First-principles data

r2SCAN+rVV10, harmonic, at constant volume predicts that CsSr<sub>2</sub>As in R-3m, No. 166 has a C<sub>v</sub> (r2SCAN, harmonic, T = 298 K) of 98.0 J/(mol K).

DFT-r2SCAN gives Y3ScZn in Cmcm an energy above hull (E<sub>hull</sub>) of 59 meV per atom, a cohesive energy per atom of 3.68 eV/atom, a density of states at the Fermi energy of 0.96 per eV per atom, an unrenormalized Sommerfeld coefficient γ<sub>0</sub> of 11.35 mJ/(mol K²) and a theoretical density of 4.61 g/cm^3.

DFT-r2SCAN predicts that Mg4Pd3Au in R-3m has an energy above hull (E<sub>hull</sub>) of 4 meV per atom, a cohesive energy per atom of 3.51 eV/atom, a density of states at the Fermi energy of 0.32 per eV per atom, an unrenormalized Sommerfeld coefficient γ<sub>0</sub> of 6.00 mJ/(mol K²), a theoretical density of 7.89 g/cm^3 and a ΔH<sub>f</sub> (incl. SOC) of -0.689 eV/atom.

PBEsol+DMFT predicts that Ni<sub>3</sub>Au in P6<sub>3</sub>/mmc, No. 194 (lattice fixed to that of Ni<sub>3</sub>In) has a linear specific heat coefficient γ of 110.00 mJ/(mol K²).

r2SCAN+U gives Sr<sub>2</sub>MnRuO<sub>6</sub> in I4/m, No. 87 an energy above hull (E<sub>hull</sub>) of 0.0 meV per atom, a density of states at the Fermi energy of 0.07 per eV per atom, an unrenormalized Sommerfeld coefficient γ<sub>0</sub> of 1.6 mJ/(mol K²) and a theoretical density of 5.91 g/cm^3.

DFT-r2SCAN gives Pt<sub>2</sub>NiAl in Fm-3m, No. 225 an energy above hull (E<sub>hull</sub>) of 84 meV per atom, a cohesive energy per atom of 5.53 eV/atom, a density of states at the Fermi energy of 0.73 per eV per atom, an unrenormalized Sommerfeld coefficient γ<sub>0</sub> of 6.88 mJ/(mol K²), a theoretical density of 14.55 g/cm^3 and a ΔH<sub>f</sub> (incl. SOC) of -0.604 eV/atom.

r2SCAN, harmonic gives ScCdIn2 in P4/mmm an upper-to-lower edge frequency ratio of the lowest phonon band gap (r2SCAN, 1 if no gap) of 1.21, a DFT-r2SCAN zero point energy of 22.1 meV per atom and a phonon entropy at 298 K calculated with r2SCAN of 165.6 J/(mol K).

PBEsol+DMFT predicts that NiP<sub>2</sub> in Pnnm, No. 58 (lattice fixed to that of NiAs<sub>2</sub>) has a linear specific heat coefficient γ of 3.540 mJ/(mol K²).

DFT-r2SCAN gives NpCu4Al8 in I4/mmm an energy above hull (E<sub>hull</sub>) of 0.0 meV per atom, a cohesive energy per atom of 4.07 eV/atom, a density of states at the Fermi energy of 0.23 per eV per atom, an unrenormalized Sommerfeld coefficient γ<sub>0</sub> of 7.0 mJ/(mol K²), a theoretical density of 6.01 g/cm^3 and a ΔH<sub>f</sub> (incl. SOC) of -0.318 eV/atom.

PBEsol+DMFT gives Pt7Ni2 in P-31m a linear specific heat coefficient γ of 60.372 mJ/(mol K²).

DFT-r2SCAN gives La3Ru2Sn3 in C2/m an energy above hull (E<sub>hull</sub>) of 21 meV per atom, a cohesive energy per atom of 4.95 eV/atom, a density of states at the Fermi energy of 0.59 per eV per atom, an unrenormalized Sommerfeld coefficient γ<sub>0</sub> of 11.12 mJ/(mol K²), a theoretical density of 7.76 g/cm^3 and a ΔH<sub>f</sub> (incl. SOC) of -0.679 eV/atom.

DFT-r2SCAN predicts that LaNiGa<sub>2</sub>Al<sub>4</sub> in P4/mmm, No. 123 has an energy above hull (E<sub>hull</sub>) of 0.0 meV per atom, a cohesive energy per atom of 4.17 eV/atom, a density of states at the Fermi energy of 0.18 per eV per atom, an unrenormalized Sommerfeld coefficient γ<sub>0</sub> of 3.36 mJ/(mol K²) and a theoretical density of 5.14 g/cm^3.

In the lab, Pu (α, monoclinic, P21/m) shows a density of 19.84 g/cm³. In the lab, Pu (δ, Fm-3m) shows a Sommerfeld coefficient of 53 mJ/(mol K²). DFT-r2SCAN gives Pu in P2<sub>1</sub>/m, No. 11 an energy above hull (E<sub>hull</sub>) of 0.0 meV per atom, a cohesive energy per atom of 3.28 eV/atom, a density of states at the Fermi energy of 1.92 per eV per atom, an unrenormalized Sommerfeld coefficient γ<sub>0</sub> of 4.52 mJ/(mol K²), a theoretical density of 16.65 g/cm^3 and a ΔH<sub>f</sub> (incl. SOC) of -0.033 eV/atom.

DFT-r2SCAN predicts that Fe<sub>2</sub>Pd<sub>8</sub>Ge in C2/m, No. 12 has an energy above hull (E<sub>hull</sub>) of 44 meV per atom, a cohesive energy per atom of 4.40 eV/atom, a density of states at the Fermi energy of 0.48 per eV per atom, an unrenormalized Sommerfeld coefficient γ<sub>0</sub> of 12.5 mJ/(mol K²) and a theoretical density of 10.73 g/cm^3.

Experimentally, CaSO4 (anhydrite, Cmcm) has a standard entropy of 107 J/(mol K) (298.15 K). r2SCAN, harmonic gives monazite-type CaSO<sub>4</sub> in P2<sub>1</sub>/c, No. 14 an upper-to-lower edge frequency ratio of the lowest phonon band gap (r2SCAN, 1 if no gap) of 1.15, a DFT-r2SCAN zero point energy of 89.6 meV per atom and a phonon entropy at 298 K calculated with r2SCAN of 116.4 J/(mol K).

When TiC (Fm-3m) is measured, the Sommerfeld coefficient is 0.51 mJ/(mol K²) (B1 (NaCl type)). r2SCAN+DMFT at 600 K with a fixed double counting predicts that rock-salt TiC in Fm-3m, No. 225 has a magnetic-ion contribution to the states at the poorer edge of the DMFT gap (0 if there is no gap or a wide band sets it) of 0.00 % and an electronic heat capacity coefficient by DMFT of 0.570 mJ/(mol K²).